At the r2SCAN level, LiGa2Ge2 (I-42d) shows an elastic shear modulus of 26 GPa and an elastic modulus of 68 GPa.

According to PBEsol, Ca3Rh2Bi3 (Cmcm, orthorhombic) has an elastic shear modulus of 28 GPa and an elastic modulus of 72 GPa.

According to r2SCAN, Zr2CdAl (P4/mmm) has an elastic shear modulus of 37 GPa and an elastic modulus of 99 GPa.

At the r²SCAN+rVV10 level, Y4ZnTe3 (Pm-3m) shows an elastic shear modulus of 32 GPa and an elastic modulus of 83 GPa.